Simulation summary

With HSE06 hybrid DFT, we obtain for Ba3MnPu2O9 (space group P-3m1, No. 164) a calculated energy gap of 1.7 eV.